At the r²SCAN level, Ba2Cu2Ga (P-3m1) shows a magnetic moment of 0.00 μB per formula unit.

According to r2SCAN+rVV10, Rb3Pt2Sc3S10 (Cm) has a total spin moment of 0.00 μB per formula unit.

According to r²SCAN, HgBeSi2N4 (I-4) has a total spin moment of 0.00 μB per formula unit.

At the PBEsol level, La3Rh4Ge4 (I4/mmm) shows a total spin moment of 0.00 μB per formula unit.

According to HISS, Cr2NiPtN (P4/mmm) (remark: another spin order may be lower) has a total magnetic moment of 8.49 μB/formula unit.

At the r²SCAN level, Er5As4Se (Immm) (remark: 4f moments left out) shows a total spin moment per formula unit of 0.00 μB.

According to r²SCAN, Ba2RhTiO6 (Fm-3m) has a magnetic moment of 1.0 μB per formula unit.

According to r²SCAN, ZnNbF6 (I4/m) has a magnetic moment per formula unit of 0.00 μB.

According to r²SCAN, Hf2Ti2Al3 (P6/mmm) has a net moment per formula unit of 0.00 μB.

At the r²SCAN level, BaB6 (Pm-3m) shows a net moment per formula unit of 0.00 μB.

At the rev-vdW-DF2 level, O3-NaScO2 (R-3m) shows a magnetic moment per formula unit of 0.00 μB.

At the r²SCAN level, MnRhP (P-62m) shows a magnetic moment of 0.00 μB/formula unit.

According to BLYP, C15 HfCo2 has a magnetic moment per formula unit of 1.14 μB.

At the LDA (VWN) level, PtNi (R-3m) shows a total magnetic moment of 1.01 μB per formula unit.

At the r²SCAN level, Cu2MnTi3Se8 (R-3m) shows a total magnetic moment of 4.97 μB/formula unit.

At the r²SCAN level, Hf7C6O2 (P-3m1) shows a total spin moment per formula unit of 0.00 μB.

According to vdW-DF2, Ni2GeO4 (Fd-3m) (remark: other calculations of this phase find no net moment) has a total magnetic moment of 4.00 μB per formula unit.

According to r²SCAN, Ag14Sb12O37 (R-3) has a net moment of 0.00 μB per formula unit.

At the HSE06 level, LiLu(NO3)4 (P1) shows a net magnetic moment of 0.00 μB per formula unit.

At the optB86b-vdW level, NOBr (Pnma) shows a magnetic moment per formula unit of 0.00 μB.

At the r²SCAN level, CePu4Co3 (P4/mbm) shows a net moment per formula unit of 0.31 μB.

According to optB88-vdW, Fe5Co6Pt2Ni (P4mm) (remark: another spin order may be lower) has a net magnetic moment of 24.74 μB/formula unit.

At the r2SCAN+rVV10 level, SnTe3 (P21/m) shows a total magnetic moment per formula unit of 0.00 μB.

At the PBEsol level, AlCo3 (Pm-3m) shows a magnetic moment of 3.83 μB per formula unit.

According to PBEsol, Cr2VTe4 (C2/m) has a net magnetic moment of 7.46 μB per formula unit.

At the r2SCAN+rVV10 level, InSb2Se4 (R-3m) shows a total spin moment of 0.00 μB/formula unit.

At the r2SCANh level, potassium blue bronze (K3Mo10O30) shows a magnetic moment per formula unit of 1.00 μB.

At the WC level, Na3Mn2BiO6 (C2) shows a magnetic moment of 0.00 μB/formula unit.

According to SCAN, Fe2Si (P-62m) has a net moment of 4.27 μB/formula unit.

At the r²SCAN level, Cs13Fe2O5 (P2221) shows a net moment per formula unit of 0.85 μB.

At the PBEsol level, Pd3MnPtNi7 (Pmm2) (remark: another spin order may be lower) shows a total magnetic moment of 9.26 μB/formula unit.

At the HSEsol level, In2TeS4 (I4/m) shows a total magnetic moment of 0.00 μB per formula unit.